Crystal	Symmetry	Method	Remark	Result	experimental value
Ca2Pd2As	Immm	r2SCAN	-	partial DOS of Ca 3d states at EF per eV and Ca atom 0.14; partial DOS of Pd 4d states at EF per eV and Pd atom 0.14; partial DOS of As 4s states at EF per eV and As atom 0.014; partial DOS of As 4p states at EF per eV and As atom 0.32	-
BaMo3Te3	P63/m	r2SCAN+rVV10	-	ωp (E ∥ a) 0.79 eV; plasma frequency along the b axis 0.79 eV; unscreened plasma frequency along c 4.04 eV; maximum plasma energy ħω_p 4.04 eV; plasma frequency anisotropy ωp,max/ωp,mid 5.1	-
MoP	P-6m2	r2SCAN	-	density 7.31 g cm⁻³; decomposition energy ΔEd (compound minus competing phases) -114 meV/atom; cohesive energy 5.22 eV atom⁻¹; density of states at the Fermi level 0.37 per eV per atom	density 7.34 g/cm³
BaCaAlF7	P2/c	r2SCAN	without LO-TO splitting	ω_max(Γ) 679 1/cm	-